First-principles data

compound & symmetry & theory & mean interatomic distance between gallium and its 3 nearest neighbouring atoms [Å] \\
\hline
In$_2$Ga$_2$N$_3$As & Pm & r²SCAN & 2.016 \\